Computed values

Calculations on C4 Cu1 Y3 (No. 71) with DFT (PBE) yield a magnetic moment of 0.00 μB per formula unit. Calculations on ZrRe (Pm-3m) with r2SCAN+rVV10 yield a total magnetic moment of 0.00 μB/formula unit. With DFT (PBEsol), we obtain for Fe1 Rh1 Zr2 (No. 65) (remark: doubtful: it relaxed to a cell whose proportions differ from the given one's by over 8%; another spin order may be lower) a net magnetic moment of 0.71 μB per formula unit. Calculations on Al6 Os1 Re1 U4 (No. 164) with DFT (PBEsol) (remark: another spin order may be lower) yield a magnetic moment per formula unit of 8.19 μB. Calculations on Li3 Ni2 O6 Sb1 (No. 12) with r2SCAN+U yield a total spin moment of 0.00 μB per formula unit. Calculations on B1 C2 N1 (No. 160) with r2SCAN+rVV10 yield a total spin moment of 0.00 μB per formula unit. With HSE06 hybrid DFT, we obtain for Am1 F2 O2 Rb1 (No. 166) (remark: another spin order may be lower) a net moment of 4.00 μB/formula unit. Calculations on C3 Cr1 Ta2 (No. 71) with revPBE (remark: another spin order may be lower) yield a magnetic moment of 2.13 μB/formula unit. Calculations on Gd1 K2 Nb2 O8 Rb1 (No. 164) with r2SCAN meta-GGA yield a net magnetic moment of 7.0 μB per formula unit. Calculations on Br6 Cs1 K1 Re1 (No. 216) with HISS (remark: not the ground state) yield a total magnetic moment of 3.00 μB per formula unit. With r2SCAN meta-GGA, we obtain for K2AgFeF6 (I4/mmm) a net magnetic moment of 0.00 μB/formula unit. Calculations on Na2C2 (Immm) with LAK yield a magnetic moment of 0.00 μB/formula unit. Calculations on Ge3 Ir3 K2 (No. 63) with r2SCAN meta-GGA yield a total spin moment of 0.00 μB per formula unit. With r2SCAN meta-GGA, we obtain for Cu2 Hf1 O4 (No. 4) a net magnetisation per formula unit of 0.00 μB. Calculations on chromium antimony triselenide (No. 62) with r2SCAN+rVV10 yield a magnetic moment of 3.0 μB per formula unit. With HISS, we obtain for Ga2 Mn2 Sm1 (No. 139) (remark: not the ground state) a magnetic moment of 12.86 μB/formula unit. With LAK, we obtain for L10 NiFe (No. 123) a total spin moment of 3.58 μB per formula unit. With r2SCAN meta-GGA, we obtain for Ga1 Li1 O4 Zn2 (No. 31) a total spin moment of 0.00 μB/formula unit. With r2SCAN meta-GGA, we obtain for Al1 Cu1 Tm1 (No. 63) (remark: 4f moments left out) a net magnetic moment of 0.00 μB/formula unit. With HSE06 hybrid DFT, we obtain for Cd1 Dy1 (No. 221) (remark: other calculations of this phase find no net moment) a total spin moment per formula unit of 5.02 μB. Calculations on Au1 F5 Li2 (No. 14) with r2SCAN meta-GGA yield a total magnetic moment of 0.00 μB per formula unit. With r2SCAN+rVV10, we obtain for Ca1 Cs3 Np3 S8 (No. 166) a total magnetic moment of 10.00 μB/formula unit. With r2SCAN meta-GGA, we obtain for Al2 B2 Ba1 O7 (No. 155) a magnetic moment per formula unit of 0.00 μB. Calculations on FeSbO3 (R-3) with r2SCAN+rVV10 yield a total spin moment of 0.00 μB/formula unit. Calculations on Ba2 O6 Ru1 Sn1 (No. 123) with revTPSS (remark: not the ground state) yield a total spin moment of 2.07 μB/formula unit. Calculations on trigonal iron thiogallate with r2SCAN meta-GGA yield a total spin moment of 0.00 μB/formula unit. With r2SCAN meta-GGA, we obtain for Se1 Te3 Zn4 (No. 215) a total spin moment of 0.00 μB per formula unit. Calculations on tantalum dioxychloride (No. 44) with r2SCAN+rVV10 yield a total spin moment of 0.00 μB per formula unit. Calculations on F6 Pb2 Zn1 (No. 41) with HSE06 hybrid DFT yield a total magnetic moment of 0.00 μB/formula unit. With r2SCAN+U, we obtain for Cr1 O6 Pd1 Sb1 (No. 102) a magnetic moment per formula unit of 0.00 μB. Calculations on Co1 W1 Zr1 (No. 74) with r2SCAN meta-GGA yield a magnetic moment of 0.00 μB per formula unit. With DFT (PBEsol), we obtain for FeCo6Ga3 (P21/m) a net magnetisation per formula unit of 9.23 μB.